DFT results

r²SCAN predicts that Sr$_{5}$Rh$_{2}$Ag [I4/mcm] has a mean atoms-in-molecules (AIM) basin volume for Sr of 24.6 Å³, a mean atoms-in-molecules (AIM) basin volume for Rh of 39.0 Å³ and a mean atoms-in-molecules (AIM) basin volume for Ag of 52.6 Å³.
r²SCAN gives MgHfIr$_{2}$ [Fm$\bar{3}$m] a mean atoms-in-molecules (AIM) basin volume for Mg of 4.9 Å³, a mean atoms-in-molecules (AIM) basin volume for Hf of 11.8 Å³ and a mean atoms-in-molecules (AIM) basin volume for Ir of 23.6 Å³.